r²SCAN predicts that Ca₂CdSO₆ (space group R3̄) has a unit-cell volume (hexagonal axes, Z = 3) of 334.1 Å³.